Computed values

Calculations on CoSn2 in I4/mcm with r²SCAN yield a volume of the unit cell of 217.8 Å³, a number of atoms in the cell of 12 and a volume per atom of 18.15 Å³.

With r²SCAN, we obtain for In₄RuSr in Pmma, No. 51 a cell volume (12 atoms) of 292.3 Å³.

Calculations on Fr2Tl3InCl6 in Amm2 with GGA-PBEsol yield a volume of the conventional unit cell of 867.3 Å³ and a number of formula units Z of 2.

Calculations on Ge₂HfN₄ in Pm, No. 6 with r²SCAN yield a volume of the conventional unit cell (Z = 2) of 192.6 Å³.

Calculations on AuSr₂P in R-3m, No. 166 with GGA-PBEsol yield a unit cell volume (hexagonal axes, 12 atoms) of 360.6 Å³ and a volume per atom of 30.05 Å³.

With r²SCAN, we obtain for SrSi (strontium monosilicide) in P2₁/c, No. 14 a volume of the conventional unit cell of 440.0 Å³ and a number of atoms in the cell of 16.

With r²SCAN, we obtain for TaSc₄N₅ in Immm, No. 71 a unit cell volume (20 atoms) of 221.4 Å³.

Calculations on ordered W₀.₂₅Mo₀.₇₅S₁.₇₅Te₀.₂₅ in P3m1, No. 156 with r²SCAN+D3(BJ) yield a unit cell volume of 224.7 Å³ and a number of atoms in the cell of 12.

With MACE-MPA-0+D3(BJ) (machine-learned potential), we obtain for TiCdO₂Cl₂ in Pmm2, No. 25 a conventional cell volume (6 atoms) of 110.9 Å³ and a volume per atom of 18.49 Å³.

Calculations on NaZn4N3 in P-3m1 with r²SCAN yield a conventional cell volume of 96.72 Å³ and a number of atoms in the cell of 8.

With SevenNet-0+D3(BJ) (machine-learned potential), we obtain for SbNbO₄ in Pmn2₁, No. 31 (remark: doubtful: it relaxed to a cell whose proportions differ from the given one's by over 8%) a unit cell volume of 189.4 Å³, a number of atoms in the cell of 12 and a volume per atom of 15.78 Å³.

With GGA-PBEsol, we obtain for Ruddlesden-Popper strontium orthotitanate in I4/mmm, No. 139 a unit cell volume of 188.1 Å³, a number of atoms in the cell of 14 and a volume per atom of 13.44 Å³.

Calculations on rhombohedral Sb2Te3 in R-3m with r²SCAN+D3(BJ) yield a unit cell volume (hexagonal axes, Z = 3) of 491.1 Å³ and a volume per atom of 32.74 Å³.

With HSE, we obtain for GaCdSbS in R3m, No. 160 a unit cell volume (hexagonal axes) of 327.3 Å³, a number of formula units Z of 3 and a volume per atom of 27.28 Å³.

With AM05, we obtain for LuSeF in P63/mmc a volume of the conventional unit cell of 103.0 Å³, a number of formula units Z of 2 and a volume per atom of 17.16 Å³.

Calculations on Li₂Mg in Fd-3m, No. 227 with PW91 yield a unit-cell volume of 479.7 Å³, a number of atoms in the cell of 24 and a volume per atom of 19.99 Å³.

Calculations on Sr2CaSbBO3 in P63/m with r²SCAN yield a unit cell volume of 324.2 Å³ and a number of atoms in the cell of 16.

With GGA-PBE, we obtain for Al₂Li₃ in R-3m, No. 166 a cell volume V (hexagonal axes, Z = 3) of 243.8 Å³.

Calculations on Al₅Cu₃ in Amm2, No. 38 with GGA-PBEsol yield a conventional cell volume (16 atoms) of 225.0 Å³.

With HSE, we obtain for AuLu₃Rb₂O₆ in R-3m, No. 166 a volume of the conventional unit cell (hexagonal axes, 36 atoms) of 582.5 Å³.

Calculations on RuTiO₄ in I4₁md, No. 109 with r²SCAN+U yield a volume of the conventional unit cell (Z = 4) of 254.6 Å³.

Calculations on PtRhV₂ in Cmmm, No. 65 with r²SCAN yield a unit-cell volume (Z = 2) of 110.6 Å³ and a volume per atom of 13.83 Å³.

With GGA-PBEsol, we obtain for TiCuAl2 in P3m1 a cell volume (Z = 1) of 59.48 Å³ and a volume per atom of 14.87 Å³.

Calculations on chalcopyrite AGSe with r²SCAN yield a volume of the unit cell of 398.1 Å³, a number of formula units Z of 4 and a volume per atom of 24.88 Å³.

Calculations on Pb₂RbCsCl₆ in Pmn2₁, No. 31 with rMS-RPBEl (remark: doubtful: it relaxed to a cell whose proportions differ from the given one's by over 8%) yield a unit cell volume of 760.0 Å³ and a number of formula units Z of 2.

With HSE, we obtain for In₂Ru₈Sc₅Hf in P2/m, No. 10 a volume of the unit cell of 260.4 Å³ and a number of atoms in the cell of 16.

With GGA-PBE, we obtain for Hf3ZrSe8 in P-4m2 a conventional cell volume (12 atoms) of 287.8 Å³.

With r²SCAN+U, we obtain for NiK₅Ge₂O₈ in Cc, No. 9 a unit cell volume of 1166 Å³ and a number of atoms in the cell of 64.

With PET-OMat-S (machine-learned potential), we obtain for ZrMn2Ti3Nb3Au3 in Cmm2 a conventional cell volume (Z = 2) of 411.6 Å³.

Calculations on Sn₂Cu₃Pd₃ in P-6m2, No. 187 with AM05 yield a cell volume V (Z = 1) of 118.8 Å³.

With PET-OMat-S (machine-learned potential), we obtain for HgZn₂PbSe₂Te₂ in Cm, No. 8 a cell volume V (Z = 2) of 497.6 Å³.

With r²SCAN+rVV10, we obtain for WTe₂Br in Pmmn, No. 59 a cell volume of 418.9 Å³ and a number of formula units Z of 4.